Simulation summary

* tetragonal AlPd12Zr3 [P4/mmm]: r²SCAN energy above hull 0.0 meV/atom, cohesive energy 5.17 eV/atom, states at Fermi level 0.12 per eV per atom, unenhanced Sommerfeld coefficient 4.5 mJ/(mol K²), density 10.49 g/cm³
* orthorhombic CuRhNiTi [Pmmm]: r²SCAN energy above hull 23 meV/atom, cohesive energy 5.16 eV/atom, states at Fermi level 0.21 per eV per atom, unenhanced Sommerfeld coefficient 1.96 mJ/(mol K²), density 9.00 g/cm³
* hexagonal LaSiO3F [P-62c]: r²SCAN isochoric heat capacity (50 K) 18.0 J/(mol K), isochoric heat capacity (100 K) 48.0 J/(mol K), isochoric heat capacity (200 K) 87.6 J/(mol K), isochoric heat capacity (298 K) 108.0 J/(mol K), isochoric heat capacity (600 K) 134.4 J/(mol K), isochoric heat capacity (1000 K) 143.4 J/(mol K)
* monoclinic ScCuNaTe3 [P21/m]: r2SCAN+rVV10 energy above hull 46 meV/atom, cohesive energy 3.75 eV/atom, states at Fermi level 0.35 per eV per atom, unenhanced Sommerfeld coefficient 4.98 mJ/(mol K²), density 5.23 g/cm³, formation energy with spin-orbit coupling -0.915 eV/atom